Calculated properties

* BaPt(PO4)2 in C2/m: DFT (r2SCAN) density-of-states mass of conduction electrons 4.9 m₀, CB effective density of states at room temperature 2.7e+20 per cm³, energy separation between the two lowest conduction bands 0.53 eV, valence-band hole effective mass 3.4 m₀, hole DOS effective mass 5.5 m₀, NV (300 K) 3.3e+20 per cm³
* orthorhombic Rb2ZnCl4 (rubidium tetrachlorozincate) in Pnma, No. 62: r2SCAN+rVV10 density-of-states mass of conduction electrons 0.43 m₀, CB effective density of states at room temperature 7.2e+18 per cm³, energy separation between the two lowest conduction bands 0.81 eV, valence-band hole effective mass 1.6 m₀, hole DOS effective mass 3.2 m₀, NV (300 K) 1.4e+20 per cm³